{"formula": "GaN with an a-Sr0.8Zr0.2O1.2 overlayer", "xc": "r2SCAN with hybrid band edges", "remark": "a learned potential made the glass", "VBO (barrier for holes) [eV]": 0.273}
{"formula": "orthorhombic MnCoSi (001) surface", "case": "Mn-terminated, with Si beneath", "xc": "DFT-r2SCAN", "vertical relaxation of surface manganese (negative towards the centre of the slab) [Å]": -0.16}
{"formula": "BaLaZnNbO6", "sg": "P1", "xc": "DFT-r2SCAN", "largest component of the Pockels tensor [pm/V]": 10.1, "maximum n³r [pm/V]": 105, "maximum n³r/ε with ε along the applied field [pm/V]": 2.82}
{"formula": "AlNbO4", "sg": "F-43m", "xc": "DFT-HSE06", "lowest optical phonon frequency at Γ (imaginary shown as negative) [cm^-1]": 56.02}